DFT results

| Compound | Space group | System | Theory | Remark | Result |
|---|---|---|---|---|---|
| Mg2LaLiGe2 | P-3m1, #164 | - | r2SCAN meta-GGA | - | 5d-projected local density of states at the Fermi level per eV per lanthanum atom 0.17; 4f-projected local density of states at the Fermi level per eV per lanthanum atom 0.025; 4s-projected local density of states at the Fermi level per eV per germanium atom 0.002; 4p-projected local density of states at the Fermi level per eV per germanium atom 0.073 |
| Pnma ScAlO3(100) grown on P2/c ScNbO4(110) | - | - | r2SCAN+rVV10 with HSE06 band edges | - | VBO (film − the substrate) -0.370 eV; CBO (film − the substrate) 1.03 eV |
| AlGa2Mn5 | I4/mmm, #139 | - | MACE-MPA-0 (machine-learned potential) | not the ground state | softest optical mode frequency at q = 0 (negative if unstable) 115.7 cm⁻¹ |
| NiKP3O9 | R3, #146 | - | r2SCAN+U | - | total magnetic moment per atom 0.1 μ_B/atom |
| BaIn2O4 | Pnma | holes | r2SCAN with spin–orbit coupling | - | Seebeck coefficient S at T = 600 K and doping concentration 1e+18 cm⁻³ 837 uV/K; Seebeck coefficient S at T = 600 K and doping concentration 1e+19 cm⁻³ 638 uV/K; Seebeck coefficient S at T = 600 K and doping concentration 1e+20 cm⁻³ 440 uV/K; Seebeck coefficient S at T = 600 K and doping concentration 1e+21 cm⁻³ 242 uV/K |
| YbLaH2O4 | Pm, #6 | (100) plane strained biaxially by -1.6% | HSE06 hybrid DFT | - | photon energy at which the absorption coefficient reaches 10 μm⁻¹ 6.619 eV; reflectivity at 589 nm 8.608 %; refractive index at 589 nm 1.830; absorption index k at 589 nm 0.000; refractive index at 193 nm 2.248; absorption index k at 193 nm 0.081 |
| RuFe2Ti3 | P4/mmm, #123 | - | r2SCAN meta-GGA | - | bulk modulus K 161 GPa |
| Bi2PbTe2Se2 | P2/m, #10 | -1.5% [100] uniaxial strain | rev-vdW-DF2 | doubtful: the gap is so narrow that the bands may be inverted | orientationally averaged effective hole mass (harmonic average) 0.131 m_0 |
| In7P2As2Sb3 | R3m, #160 | +2.4% [0001] uniaxial strain, lateral dimensions fixed | DFT (PBEsol) | - | strain energy Es 4.981 meV/atom; uniaxial tensile stress (negative in compression) 2.183 GPa |
| AlInPd2Ti2 | P-6m2, #187 | - | r2SCAN meta-GGA | - | electron occupation of the 3d subshell per titanium atom 2.8; barycentre of the filled part of the Ti 3d band referenced to the Fermi energy -1.72 eV; electron occupation of the 4d subshell per palladium atom 9.2; barycentre of the filled part of the Pd 4d band referenced to the Fermi energy -3.82 eV; electron occupation of the 5s subshell per indium atom 1.2; barycentre of the filled part of the In 5s band referenced to the Fermi energy -6.47 eV |
| Al2FeO4 | Imma, #74 | - | r2SCAN+U | - | E(VB) − E(VB−1) in the spin channel of the valence-band maximum 0.00 eV |
| Fe3Zr2Si | P63/mmc, #194 | (0001) surface plane | r2SCAN meta-GGA | - | WF 3.5 eV |